Formula, Space group, Functional, Result
C10H10Cl4I2N2O2U, C2/m, r2SCAN+rVV10, "electrons per atom (filled shells, U 5f) 2.7; band centre from the valence band top (filled shells, U 5f) -1.79 eV; electrons per atom (filled shells, C 2p) 2.7; band centre from the valence band top (filled shells, C 2p) -5.03 eV; electrons per atom (filled shells, O 2p) 4.4; band centre from the valence band top (filled shells, O 2p) -2.68 eV"
B2La4N5, C2/m, r2SCAN, "electrons per atom (filled shells, N 2p) 3.9; band centre from the Fermi level (filled shells, N 2p) -3.30 eV"
Cl6K2LiV, Fm-3m, r2SCAN+U, "electrons per atom (filled shells, K 3p) 6.0; band centre from the valence band top (filled shells, K 3p) -12.28 eV; electrons per atom (filled shells, V 3d) 3.4; band centre from the valence band top (filled shells, V 3d) -1.88 eV; electrons per atom (filled shells, Cl 3p) 5.6; band centre from the valence band top (filled shells, Cl 3p) -2.19 eV"
GaIn2Sc3, P4/mmm, r2SCAN, "electrons per atom (filled shells, Ga 4s) 1.2; band centre from the Fermi level (filled shells, Ga 4s) -6.60 eV; electrons per atom (filled shells, Ga 4p) 2.5; band centre from the Fermi level (filled shells, Ga 4p) -2.51 eV"
AsHgP, Cm, r2SCAN+rVV10, "electrons per atom (filled shells, P 3p) 3.6; band centre from the Fermi level (filled shells, P 3p) -3.87 eV"
BaIn2Ge2, P-3m1, r2SCAN, "electrons per atom (filled shells, Ba 5p) 5.9; band centre from the Fermi level (filled shells, Ba 5p) -13.89 eV; electrons per atom (filled shells, In 5s) 1.1; band centre from the Fermi level (filled shells, In 5s) -5.96 eV; electrons per atom (filled shells, In 5p) 1.8; band centre from the Fermi level (filled shells, In 5p) -3.96 eV"
La4Sr3Te8, C2/m, r2SCAN+rVV10, "electrons per atom (filled shells, La 5d) 2.0; electrons per atom (filled shells, La 4f) 0.2; band centre from the Fermi level (filled shells, La 4f) -2.65 eV; electrons per atom (filled shells, Te 5s) 1.7; band centre from the Fermi level (filled shells, Te 5s) -11.74 eV; electrons per atom (filled shells, Te 5p) 4.8"
VMn3Ni12, P4/mmm, r2SCAN, "electrons per atom (filled shells, V 3d) 3.9; band centre from the Fermi level (filled shells, V 3d) -2.81 eV; electrons per atom (filled shells, Mn 3d) 5.7; band centre from the Fermi level (filled shells, Mn 3d) -2.63 eV; electrons per atom (filled shells, Ni 3d) 8.8; band centre from the Fermi level (filled shells, Ni 3d) -2.24 eV"
AlMoO9P2, P4/ncc, r2SCAN+U, "electrons per atom (filled shells, Al 3p) 0.7; band centre from the valence band top (filled shells, Al 3p) -5.66 eV; electrons per atom (filled shells, Mo 4d) 3.5; band centre from the valence band top (filled shells, Mo 4d) -4.37 eV; electrons per atom (filled shells, P 3p) 1.0; band centre from the valence band top (filled shells, P 3p) -6.22 eV"
Ge4La2MgNi3, P-4m2, r2SCAN, "electrons per atom (filled shells, Ge 4s) 1.4; band centre from the Fermi level (filled shells, Ge 4s) -8.68 eV; electrons per atom (filled shells, Ge 4p) 3.1; band centre from the Fermi level (filled shells, Ge 4p) -2.85 eV"
CuMnNaSSe2, Cmcm, r2SCAN, "electrons per atom (filled shells, S 3p) 4.9; band centre from the Fermi level (filled shells, S 3p) -3.56 eV"
AgCu2In2MgY3, Amm2, r2SCAN, "electrons per atom (filled shells, Y 4d) 2.2; band centre from the Fermi level (filled shells, Y 4d) -1.79 eV; electrons per atom (filled shells, Cu 3d) 9.7; band centre from the Fermi level (filled shells, Cu 3d) -3.11 eV; electrons per atom (filled shells, Ag 4d) 9.7; band centre from the Fermi level (filled shells, Ag 4d) -5.54 eV"
LaPt3Zn2, P6/mmm, r2SCAN, "electrons per atom (filled shells, Zn 3d) 9.9; band centre from the Fermi level (filled shells, Zn 3d) -7.57 eV"
As2BaO8Zr, P-3, r2SCAN, "electrons per atom (filled shells, Ba 5p) 6.0; band centre from the valence band top (filled shells, Ba 5p) -10.35 eV; electrons per atom (filled shells, Zr 4d) 1.7; band centre from the valence band top (filled shells, Zr 4d) -3.58 eV; electrons per atom (filled shells, As 4s) 0.5; band centre from the valence band top (filled shells, As 4s) -8.12 eV"
BaLaLiSe3, Cmcm, r2SCAN+rVV10, "electrons per atom (filled shells, Ba 5p) 6.0; band centre from the valence band top (filled shells, Ba 5p) -12.27 eV; electrons per atom (filled shells, La 5d) 1.8; electrons per atom (filled shells, La 4f) 0.2; band centre from the valence band top (filled shells, La 4f) -0.75 eV; electrons per atom (filled shells, Se 4p) 5.0"
AgCl6PbRb2, P21/c, r2SCAN+rVV10, "electrons per atom (filled shells, Rb 4p) 6.0; band centre from the Fermi level (filled shells, Rb 4p) -9.89 eV; electrons per atom (filled shells, Ag 4d) 9.7; band centre from the Fermi level (filled shells, Ag 4d) -2.92 eV; electrons per atom (filled shells, Pb 6s) 1.8; band centre from the Fermi level (filled shells, Pb 6s) -6.83 eV"